| formula | symmetry | functional | remark | highest zone-center phonon frequency [cm⁻¹] |
|---|---|---|---|---|
| Ag$_{2}$CuF$_{4}$ | Cmmm, orthorhombic | r2SCAN meta-GGA | has imaginary modes; without LO-TO splitting | 477 |